## BaSrPb2O6 [Imm2, #44]
DFT-PBEsol results
cell volume: 306.7 Å³
number of formula units Z: 2
volume per atom: 15.33 Å³

## MgPb [P4/mmm]
r2SCAN+D3(BJ) results
remark: doubtful: it relaxed to a cell whose proportions differ from the given one's by over 8%
volume of the unit cell (2 atoms): 49.81 Å³
volume per atom: 24.90 Å³

## LaSnBi [Cmcm, #63]
r2SCAN+rVV10 results
unit-cell volume: 372.8 Å³
number of atoms in the cell: 12
volume per atom: 31.07 Å³

## WP [P-6m2, #187]
AM05 results
volume of the unit cell: 28.39 Å³
number of formula units Z: 1

## BiCrNbO6 [Cmm2, #35]
r2SCAN+U results
volume of the conventional unit cell (36 atoms): 438.5 Å³

## NbV3 [P4/nmm]
AM05 results
cell volume V: 113.7 Å³
number of formula units Z: 2

## PbCdSeTe [P3m1, #156]
DFT (r2SCAN) results
cell volume (Z = 1): 146.3 Å³

## BiAl3Te6 [P-31c, #163]
DFT (r2SCAN) results
volume of the unit cell (20 atoms): 910.8 Å³

## TaTiPd2Cu2Al2 [P-4m2]
PET-MAD-S 1.6 (machine-learned potential) results
unit cell volume: 115.8 Å³
number of atoms in the cell: 8

## Ti2Pd6Pt [C2/m, #12]
DFT (r2SCAN) results
cell volume (Z = 2): 268.4 Å³

## Cd2HgZn3Te6 [P3m1, #156]
DFT-PBEsol results
conventional cell volume (12 atoms): 372.1 Å³
volume per atom: 31.00 Å³

## La4PtAg2In [R-3m, #166]
DFT (r2SCAN) results
cell volume V (hexagonal axes, Z = 3): 660.0 Å³
volume per atom: 27.50 Å³